Crystal  Symmetry  Functional  Result
Nb2Se5  No. 59  HSE06+D3(BJ)  unit cell volume (14 atoms) 420.6 Å³; volume per atom 30.05 Å³
H4CdO2F2  No. 12  r²SCAN+rVV10  unit cell volume 170.1 Å³; number of atoms in the cell 18; volume per atom 9.450 Å³
W3CrO12  P4  PET-OMat-S (machine-learned potential)  conventional cell volume 220.4 Å³; number of atoms in the cell 16; volume per atom 13.77 Å³
Ba2SnGe  C2  r2SCAN  cell volume 293.0 Å³; number of atoms in the cell 8
CdAg2SiO4  No. 82  HSE06  volume of the conventional unit cell 216.6 Å³; number of atoms in the cell 16
sodium bromate (NaBrO3)  No. 198  PBE  unit cell volume 318.8 Å³; number of atoms in the cell 20
stumpflite (PtSb)  -  SevenNet-0 (machine-learned potential)  unit cell volume 85.27 Å³; number of atoms in the cell 4
HgThAsP  No. 160  HSE06  volume of the unit cell (hexagonal axes, 12 atoms) 397.8 Å³
Y3Mg2Ca  No. 123  r2SCAN  unit cell volume (6 atoms) 186.6 Å³
GaCd3In2Zn2Sr2  No. 5  r2SCAN  volume of the unit cell (Z = 2) 489.0 Å³
Li2RhIn  F-43m  r2SCAN  unit-cell volume 246.7 Å³; number of formula units Z 4
GeTiSn2O8  R3m  MACE-MPA-0 (machine-learned potential)  cell volume (hexagonal axes, Z = 3) 954.1 Å³
Bi2SrS6  No. 162  SCAN  cell volume V (Z = 1) 252.6 Å³
cubic perovskite barium ruthenate  No. 221  PBE  volume of the unit cell 66.03 Å³; number of atoms in the cell 5
SnAg  No. 221  LDA  volume of the conventional unit cell 40.98 Å³; number of formula units Z 1
Ga2In2PNAs2  No. 6  PET-OMat-S (machine-learned potential)  conventional cell volume (Z = 1) 177.5 Å³